Compound & Symmetry & Functional & Unit cell volume [Å³] & Number of atoms in the cell \\
\hline
NbN & Pm-3m & DFT (r2SCAN) & 76.44 & 6 \\